Crystal & Symmetry & System & Functional & Remark & Result & observed \\
\hline
Pd3P2Se6S2 & P-3m1 & - & r2SCAN+rVV10 & - & DOS effective mass m$_{d}$* of the conduction band 0.82 m₀; CB effective density of states at 300 K 1.9e+19 cm⁻³; spacing of the two lowest CBs 0.80 eV; hole effective mass m$_{p}$* 1.9 m₀; DOS effective mass m*$_{DOS}$ (holes) 3.6 m₀; N$_{v}$ at 300 K 1.7e+20 cm⁻³ & - \\
Se2IBr & C2/c & - & r2SCAN+rVV10 & - & EFG tensor eigenvalue V$_{zz}$ for Se 31.7 ×10²¹ V/m²; (V$_{xx}$ − V$_{yy}$)/V$_{zz}$ at the Se site 0.76; EFG tensor eigenvalue V$_{zz}$ for I 127 ×10²¹ V/m²; (V$_{xx}$ − V$_{yy}$)/V$_{zz}$ at the I site 0.02; magnitude of C$_{Q}$(I) 2109 MHz; highest zero-field quadrupole resonance frequency of the I nuclei 633 MHz & - \\
Ag$_{2}$AsS$_{4}$Sn & #1 & - & r2SCAN & - & density of states at the Fermi level with spin-orbit coupling 0.56 per eV per atom & - \\
La-Mg-Pt-Al compound La$_{2}$MgPt$_{3}$Al$_{4}$ & #115 & - & r2SCAN & - & density of states at the Fermi level 0.62 per eV per atom & - \\
Cr-Ni-Ir compound CrNiIr & #44 & - & r2SCAN & - & maximum sphere-projected spin moment 2.22 μB & - \\
CCo$_{16}$P$_{15}$ & #8 & - & PBEsol & - & average volume per atom 10.9 Å^3/atom & - \\
BiBrCdS$_{2}$ & #12 & - & r2SCAN & - & stiffness coefficient c$_{11}$ 58.5 GPa; stiffness coefficient c$_{12}$ 27.6 GPa; stiffness coefficient c$_{13}$ 23.7 GPa; stiffness coefficient c$_{22}$ 85.7 GPa; stiffness coefficient c$_{23}$ 28.5 GPa; stiffness coefficient c$_{33}$ 54.6 GPa & - \\
strontium gold arsenide (SrAuAs) & #187 & (11-20) face, thickness t = 4.4 Å & PET-OMat-S (machine-learned potential) & - & surface energy 0.68 J m-2 & - \\
KLiTiN2 & C2/m & - & r2SCAN & - & nearest-neighbour Ti–N distance 1.92 Å; nearest-neighbour Li–N distance 1.97 Å; nearest-neighbour K–N distance 2.79 Å & - \\
Mg$_{4}$SSe$_{2}$Te & #115 & - & HSE06 & - & clamped-ion dielectric permittivity ε(∞) 4.35; optical index n 2.09; birefringence 0.001; optical reflectivity at photon energies below E$_{g}$ 0.124; electronic polarizability 27.0 Å³ per formula unit & - \\
lithium thallium plutonium sulfide (Li$_{2}$Tl$_{2}$PuS$_{4}$) & #12 & - & r2SCAN & - & Pu atomic magnetic moment μ(Pu) 4.06 μB & - \\
scandium carbide (Sc$_{2}$C) & #164 & point defect Ag$_{\mathrm{Sc}}$, substituted fraction x = 1/18 & TM & doubtful: it includes the strain energy of another functional's geometry & substitutional energy 1.84 eV & - \\
Sc-Pd-Zn compound Sc$_{4}$Pd$_{5}$Zn & #123 & - & r2SCAN & - & density of states at the Fermi level 0.51 per eV per atom & - \\
Ag$_{2}$GeS$_{4}$Sn & #31 & point defect F$_{\mathrm{S}}$, 4b site (0.2, 0.19, 0.59), under growth conditions most favorable to the defect & r2SCAN with HSE06 band edges & further charges may be stable & formation energy ΔE$_{f}$ with the Fermi level at the center of the bandgap 0.93 eV & - \\
HgPoSe$_{2}$ & #12 & two-dimensional crystal, thickness 1 layer & revTPSS & - & hole eff. mass (directional harmonic avg.) 2.623 m₀ & - \\
In-Ga-Bi compound In$_{5}$Ga$_{2}$Bi$_{4}$ & #2 & - & r2SCAN+rVV10 & - & stiffness coefficient c$_{11}$ 52.6 GPa; stiffness coefficient c$_{12}$ 23.3 GPa; stiffness coefficient c$_{13}$ 33.5 GPa; stiffness coefficient c$_{22}$ 40.1 GPa; stiffness coefficient c$_{23}$ 27.1 GPa; stiffness coefficient c$_{33}$ 68.5 GPa & - \\
PSZr & #71 & - & r2SCAN & - & spectral reflectance R(λ) at 450 nm 43 %; spectral reflectance R(λ) at 550 nm 39 %; spectral reflectance R(λ) at 633 nm 35 %; spectral reflectance R(λ) at 650 nm 34 % & - \\
potassium magnesium zinc fluoride (K$_{2}$MgZnF$_{6}$) & #123 & - & r2SCAN & - & nearest-neighbour Mg–F distance 1.98 Å; nearest-neighbour Zn–F distance 2.01 Å; nearest-neighbour K–F distance 2.84 Å & - \\
wurtzite-stannite Cu$_{2}$GeS$_{4}$Zn & - & - & HSE06 & - & calculated largest energy gap near the Fermi level 1.818 eV; calculated E$_{gap}$ (HOMO-LUMO) 1.818 eV & band gap 2.1 eV (orthorhombic) \\
sodium copper gold phosphide (Na$_{4}$CuAuP$_{2}$) & #12 & - & r2SCAN & - & effective mass of holes at 2° to the ab-plane normal 0.16 m₀; effective hole mass along a direction 2° from the a axis 1.4 m₀; hole effective mass along the b axis 5.3 m₀ & - \\
nickel platinum silicide (Ni$_{3}$PtSi$_{4}$) & #6 & (001) face, Si termination above Pt & r2SCAN & - & workfunction 4.79 eV & - \\
holmium boride (HoB$_{12}$) & #225 & (110) face, HoB$_{2}$ termination above 5 B & r2SCAN & - & workfunction 3.51 eV & HoB12 (phase not stated): work function 4.43 eV (compact sample, effective value at 1900 K, thermionic emission) \\
erbium rhenium boride (ErReB$_{4}$) & #55 & (110) face & r2SCAN & - & surface energy 2.78 J m-2 & - \\
In2Sc3P2N3 & C2/m & - & PET-OMAD-S (machine-learned potential) & doubtful: the cell and its end members may not have kept one structure & formation energy referenced to the C2/m phases of In$_{2}$Sc$_{3}$N$_{5}$ and In$_{2}$Sc$_{3}$P$_{5}$ 196.1 meV atom⁻¹ & - \\
strontium calcium platinum boride (SrCaPt$_{8}$B$_{2}$) & #191 & - & r2SCAN & - & interband imaginary permittivity ε″ at 0.5 eV 47; interband imaginary permittivity ε″ at 0.75 eV 39; interband imaginary permittivity ε″ at 1 eV 34; interband imaginary permittivity ε″ at 1.25 eV 37; interband imaginary permittivity ε″ at 1.5 eV 28; interband imaginary permittivity ε″ at 2 eV 20 & - \\
potassium gallium arsenide (K$_{2}$GaAs$_{2}$) & #14 & - & r2SCAN+rVV10 & - & CBM effective mass 1.00 m₀ & - \\
gadolinium iron boride (GdFe$_{2}$B$_{2}$) & #139 & - & optPBE-vdW & - & electronic density of states near the Fermi level (within about 0.4 eV) 0.812 states/eV per atom; spin polarization around the Fermi energy -32.67 %; largest on-site spin moment 6.780 μB & - \\
BaAl4S7 & Pmn21 & Al on S's site, site 4b at 0.25 0.17 0.03 & r2SCAN with HSE06 band edges & further charges may be stable & number of unpaired electrons in the +3 charge state 0.00; number of unpaired electrons in the +1 charge state 0.00; number of unpaired electrons in the 0 charge state 1; number of unpaired electrons in the -1 charge state 0.00; number of unpaired electrons in the -2 charge state 1; number of unpaired electrons in the -3 charge state 0.00 & - \\
magnesium lead selenide (MgPbSe$_{2}$) & #122 & - & PET-OMAD-S (machine-learned potential) & without LO-TO splitting & highest optical phonon frequency at Γ 260 cm-1 & - \\
calcium scandium telluride (CaSc$_{2}$Te$_{4}$) & #10 & (110) face & r2SCAN & - & surface energy 0.44 J m-2 & - \\
Ga contact to BeTe(001) & - & - & r2SCAN & - & γ$_{int}$ 0.58 J m-2 & - \\
AlGeTe$_{3}$ & #162 & at a temperature of 600 K & r2SCAN+rVV10 & - & phonon frequency below which 50% of the heat is carried 37 cm-1; phonon frequency below which 90% of the heat is carried 72 cm-1 & - \\